DFT results

formula	symmetry	case	functional	remark	result
ordered GaSb0.75As0.25	I-42m, tetragonal	H_i	r²SCAN+rVV10 with HSE06 band edges	-	charge-state transition level (+/−) referenced to the VBM 0.45 eV; charge-state transition level (+/−) under the CBM 0.42 eV
KSe2Br4	P1	-	r²SCAN+rVV10	-	energy above the hull (EAH) 70 meV/atom; cohesive energy 2.36 eV per atom; calculated density 3.64 g/cc
RhGeSe4	C2/m	-	r²SCAN+rVV10	-	product of resistivity and electron mean free path along the least favourable axis 52.8 ×10⁻¹⁶ Ω m²
BAsO3	P2_1/c, monoclinic	-	r²SCAN with spin–orbit coupling	-	magnitude of the valence-band spin splitting 0.00 meV; valence-band spin-splitting strength α_v 0.00 eV Å; spin splitting of the conduction band 0.00 meV; SOC-induced spin-splitting parameter α (conduction band) 0.00 eV Å
NaAlS2	R3m, rhombohedral	-	DFT-PBEsol	-	elastic constant C33 121.2 GPa; elastic constant C44 19.99 GPa; isotropic Poisson ratio (VRH) 0.269; longitudinal sound velocity v_l (polycrystalline) 6.417 km/s; transverse sound velocity v_t of the polycrystalline aggregate 3.609 km/s; Debye temperature derived from elastic moduli 456.9 K
Ca2MnGeO6	P2_1/c, monoclinic	-	r²SCAN+U	-	hole effective mass at 4° from the normal to the ab plane 4.1 m_0; hole eff. mass (4° from a) 4.3 m_0; hole effective mass along [010] 6.2 m_0
AlInAs2(112) (P-4m2) [zincblende (110)]/InGaAs2(112) (P-4m2) [zincblende (110)] stack, fit 2	-	-	r²SCAN+rVV10 with HSE06 band edges	not checked against measurements	hole barrier from AlInAs2 into InGaAs2 -0.29 eV; electron barrier from InGaAs2 into AlInAs2 0.55 eV
BaUO4 (barium monouranate)	Pbcm, orthorhombic	-	DFT-r2SCAN	-	K_0 100 GPa
NiPt2Au	P4mm, tetragonal	-	DFT-r2SCAN	-	reflectivity (450 nm) 61 %; reflectivity (550 nm) 68 %; reflectivity (633 nm) 72 %; reflectivity (650 nm) 72 %
Au2HfIn	Fm-3m	-	DFT-r2SCAN	-	nearest-neighbour bond length d(Au–Hf) 2.92 Å; nearest-neighbour bond length d(Au–In) 2.92 Å
GaTaO4 (gallium orthotantalate)	C2/m, monoclinic	at 600 kelvin	DFT-r2SCAN	-	lattice heat conductivity 3.7 W/m·K; isotopically pure κ_ph 3.7 W/m·K; lattice thermal conductivity κ_L for 100 nm grains 2.8 W/m·K; lattice thermal diffusivity α_L 1.2 mm²/s; volumetric heat capacity at constant volume 3.03 MJ/(m³ K); heat-capacity-weighted anharmonic linewidth (% of frequency) 4.9
Ra2VSe4	P2_1/m, monoclinic	-	r²SCAN+rVV10	-	nearest-neighbour bond length d(V–Se) 2.31 Å; nearest-neighbour bond length d(Ra–Se) 3.32 Å